Calculated properties

IrSi3As2 (P1, triclinic) by DFT-r2SCAN (remark: signs depend on the cell's orientation) => piezo coefficient d11 -0.6 pC/N, piezo coefficient d12 -0.3 pC/N, piezo coefficient d13 0.3 pC/N, piezo coefficient d14 0.5 pC/N, piezo coefficient d15 0.0 pC/N, piezo coefficient d16 -0.5 pC/N
titanium antimonide (Ti2Sb) (I4/mmm, tetragonal) by DFT-r2SCAN => logarithmic volume derivative of the magnetic moment 6.19, bulk modulus 108 GPa
zinc sulphide (ZnS) (Pmmn, orthorhombic) by DFT-PBEsol => frequency of the lowest Γ-point optical mode (negative values denote imaginary frequencies) 53.06 1/cm, mean phonon thermal conductivity κph at a temperature of 300 K 8.147 W/m·K, average κL at 300 K (isotopically pure) 8.338 W/m·K; vs measured: ZnS (phase not stated): thermal conductivity 27 W/(m K) (polycrystal, CVD, multispectral grade)
magnesium metasilicate ilmenite, -0.75% uniaxial strain along [1-100] by rev-vdW-DF2 => calculated minimum direct energy gap 6.332 eV; vs measured: unstrained MgSiO3 (enstatite, Pbca): band gap 8.8 eV (300 K, normal-incidence specular reflectance)
RbCeTiS4 (P21/m) by r2SCAN+rVV10 => calculated bandgap energy 0.86 eV
lithium rhenium oxide (Li5ReO6) (C2/m, monoclinic), native O interstitial by r2SCAN with HSE06 band edges => ZPL energy for hole capture by the 0 charge state 2.23 eV, Franck–Condon shift for hole capture at charge 0 1.13 eV, avg. phonon energy (h⁺ capture at q = 0) 75 meV, lower bound on the HR factor for hole capture at charge 0 15.1, classical barrier height Eb for nonradiative h⁺ capture at q = 0 0.26 eV, emission maximum assuming radiative hole capture by a center of charge 0 1.09 eV
Tl2ThI4Br2 (C2/m) by r2SCAN+rVV10 => Vzz(Tl) -3.97 ×10²¹ V/m², quadrupole asymmetry parameter for thallium 0.23, Vzz(Th) -17.4 ×10²¹ V/m², quadrupole asymmetry parameter for thorium 0.40, size of the Th NMR quadrupolar coupling CQ 1311 MHz, highest-frequency Th NQR line 382 MHz
Cu6MnTaTe8 (P-4m2) by DFT-HSE06 => calculated bandgap energy 0.19 eV
amorphous tungsten-oxygen (25 at.% W and 75 at.% O), Ti-on-W substitution, mean over sites by DFT-r2SCAN (remark: the same calculation in HSE06 failed its lab check; a learned potential made the glass) => acceptor ionization energy (0/-1) 1.21 eV, (-1/-2) CTL above the VBM 0.51 eV, (-2/-3) CTL above the VBM 2.77 eV, (0/-2) CTL above the VBM 0.86 eV
ScSiSe3 (R-3, rhombohedral), at 600 K by r2SCAN+rVV10 => phonon frequency below which 50% of the heat is carried for a grain size of 100 nm 55 1/cm, phonon frequency below which 90% of the heat is carried for a grain size of 100 nm 109 1/cm
Cd4Al6O12S (I-43m, cubic) by DFT-r2SCAN => frequency of the strongest IR mode 819 1/cm, IR intensity of the most intense mode 5611 km/mol, total intensity of the IR-active modes 13295 km/mol, highest polar LO phonon frequency 893 1/cm
BaGeB2S6 (P1) by DFT-r2SCAN => vibrational free energy at 50 K 57 meV/atom, vibrational free energy at 100 K 55 meV/atom, vibrational free energy at 200 K 42 meV/atom, vibrational free energy at 298 K 22 meV/atom, vibrational free energy at 600 K -79 meV/atom, vibrational free energy at 1000 K -268 meV/atom